Q: What does r2SCAN give for Ba$_{3}$Cu$_{4}$As$_{4}$ (No. 71)?
A: The total spin moment per formula unit is 0.00 μB.

Task: estimate the PBEsol result for MnZn$_{3}$SeTe$_{3}$ (No. 38) (remark: another spin order may be lower).
Answer: total spin moment per formula unit 5.00 μB

Q: What does r2SCAN give for Nb$_{2}$BN (No. 63)?
A: The total spin moment per formula unit is 0.00 μB.

Task: estimate the r2SCAN+rVV10 result for GeP$_{4}$Se$_{8}$ (No. 216).
Answer: total spin moment per formula unit 0.00 μB

Task: estimate the r2SCAN result for Fe3Ni (Pm-3m).
Answer: total spin moment per formula unit 9.37 μB

Q: What does r2SCAN+rVV10 give for TaNb2Te6 (C2/m)?
A: The total spin moment per formula unit is 0.00 μB.

Q: What does HSE06 give for RbGaO$_{2}$ (No. 122)?
A: The total spin moment per formula unit is 0.00 μB.

Q: What does r2SCAN give for AlHTe (No. 71)?
A: The total spin moment per formula unit is 0.00 μB.

Task: estimate the r2SCAN+rVV10 result for Cu$_{2}$AuBr$_{4}$ (No. 111).
Answer: total spin moment per formula unit 0.00 μB

Q: What does r2SCAN give for Cu4ZnS5 (P3m1)?
A: The total spin moment per formula unit is 0.00 μB.

Task: estimate the r2SCAN+U result for Ba4Mn3ZrO12 (R-3m).
Answer: total spin moment per formula unit 0.00 μB

Task: estimate the PBE+D3 result for AlB2-type CrB$_{2}$ (No. 191) (remark: in its own antiferromagnetic order).
Answer: total spin moment per formula unit 0.00 μB

Task: estimate the r2SCAN+rVV10 result for CsZnBi (P63/mmc).
Answer: total spin moment per formula unit 0.00 μB

Q: What does r2SCAN give for MnCoSn$_{4}$ (No. 97)?
A: The total spin moment per formula unit is 0.00 μB.

Q: What does r2SCAN give for VCrC (No. 18) (remark: the magnetic order is undecided)?
A: The total spin moment per formula unit is 0.00 μB.

Q: What does r2SCAN give for Ni$_{9}$In$_{3}$H$_{2}$ (No. 164) (remark: the magnetic order is undecided)?
A: The total spin moment per formula unit is 0.74 μB.

Task: estimate the r2SCAN result for ZrIn (Cmcm).
Answer: total spin moment per formula unit 0.00 μB

Task: estimate the r2SCAN+U result for Ba3Np2PuO9 (P-3m1).
Answer: total spin moment per formula unit 0.00 μB

Task: estimate the HSE06+D3 result for Hg2CdTe2Se (Cmc21).
Answer: total spin moment per formula unit 0.00 μB

Q: What does r2SCAN give for FeCu$_{3}$ (No. 123)?
A: The total spin moment per formula unit is 0.00 μB.

Task: estimate the r2SCAN result for PdP$_{2}$ (No. 15).
Answer: total spin moment per formula unit 0.00 μB

Q: What does r2SCAN give for Ba$_{2}$LuNbO$_{6}$ (No. 12)?
A: The total spin moment per formula unit is 0.00 μB.

Q: What does r2SCAN give for GdSn2V8SbO28 (P-1) (remark: the magnetic order is undecided)?
A: The total spin moment per formula unit is 7.00 μB.

Q: What does r2SCAN give for VPtGe (No. 11)?
A: The total spin moment per formula unit is 0.00 μB.